First-principles data

In₃Rh₂Ir (space group Cmmm) | r²SCAN | density of electronic states g(E) within roughly 0.4 eV on either side of the Fermi level 0.337 states/eV per atom
V₂Cr₂InTe₈ (space group Imm2) | r2SCAN+rVV10 | Bader volume averaged over In sites 23.6 Å3 | Bader volume averaged over Cr sites 12.4 Å3 | Bader volume averaged over V sites 12.1 Å3 | Bader volume averaged over Te sites 36.0 Å3
Pt₄Rh₅ (space group I4/mmm) | r²SCAN | Rh spin moment magnitude (with SOC) 0.61 Bohr magnetons | Pt spin moment magnitude (with SOC) 0.25 Bohr magnetons | net spin moment μS from a spin-orbit calculation 3.94 μB per formula unit
CoCa₂LiN₂ (space group P4₂/mnm) | r2SCAN shifted to the HSE06 gap | computed absorption onset relative to the band gap 0.14 eV | direct-transition absorption onset at α = 10 × 10⁴ cm⁻¹ 2.35 eV | coefficient of direct absorption for 589 nm light 0.00 per μm | ideal solar conversion efficiency of a 0.5 micron thick PV cell without phonon-assisted absorption 15.5 %